Computed values

According to r²SCAN+U, CoTe₂O₅ (Pnma, orthorhombic) has an electrons per atom (filled shells, O 2p) of 5.1 and a band centre from the valence band top (filled shells, O 2p) of -3.30 eV. According to r²SCAN, U₃Fe₄Ge₄ (Immm, orthorhombic) has an electrons per atom (filled shells, Ge 4s) of 1.3, a band centre from the Fermi level (filled shells, Ge 4s) of -8.85 eV, an electrons per atom (filled shells, Ge 4p) of 2.9 and a band centre from the Fermi level (filled shells, Ge 4p) of -2.88 eV. According to r²SCAN, Sc₆PtSn₂ (P-62m, hexagonal) has an electrons per atom (filled shells, Sc 3d) of 1.8, a band centre from the Fermi level (filled shells, Sc 3d) of -1.55 eV, an electrons per atom (filled shells, Pt 5d) of 8.9, a band centre from the Fermi level (filled shells, Pt 5d) of -3.95 eV, an electrons per atom (filled shells, Sn 5s) of 1.4 and a band centre from the Fermi level (filled shells, Sn 5s) of -7.71 eV. At the r²SCAN level, Cr₂Pd₉Bi (P4/mmm, tetragonal) shows an electrons per atom (filled shells, Cr 3d) of 4.8, a band centre from the Fermi level (filled shells, Cr 3d) of -1.79 eV, an electrons per atom (filled shells, Pd 4d) of 9.3, a band centre from the Fermi level (filled shells, Pd 4d) of -2.76 eV, an electrons per atom (filled shells, Bi 6s) of 1.7 and a band centre from the Fermi level (filled shells, Bi 6s) of -11.35 eV. At the r²SCAN level, BaSrIr₂ (Amm2, orthorhombic) shows an electrons per atom (filled shells, Ba 5p) of 6.0, a band centre from the Fermi level (filled shells, Ba 5p) of -13.50 eV, an electrons per atom (filled shells, Ir 5d) of 8.3 and a band centre from the Fermi level (filled shells, Ir 5d) of -2.47 eV. At the r²SCAN level, La₃In₄ (Cmcm, orthorhombic) shows an electrons per atom (filled shells, La 5d) of 2.0, a band centre from the Fermi level (filled shells, La 5d) of -1.39 eV, an electrons per atom (filled shells, La 4f) of 0.1, a band centre from the Fermi level (filled shells, La 4f) of -0.92 eV, an electrons per atom (filled shells, In 5s) of 1.1 and a band centre from the Fermi level (filled shells, In 5s) of -5.50 eV. At the r²SCAN+rVV10 level, NbNi2TeSe2 (P21/m) shows an electrons per atom (filled shells, Te 5p) of 4.2, a band centre from the Fermi level (filled shells, Te 5p) of -3.40 eV, an electrons per atom (filled shells, Se 4p) of 4.4 and a band centre from the Fermi level (filled shells, Se 4p) of -3.86 eV. According to r²SCAN, La₂Y₂Pt₃ (I2₁3, cubic) has an electrons per atom (filled shells, Pt 5d) of 8.9 and a band centre from the Fermi level (filled shells, Pt 5d) of -3.67 eV.